Simulation summary

orthorhombic In7N3As3Sb in Imm2 by PBEsol → unit cell volume (28 atoms) 635.3 Å³, volume per atom 22.69 Å³
trigonal SeAs2O6F2 in P-3 by HSE06+D3 → unit cell volume 158.9 Å³, number of atoms in the cell 11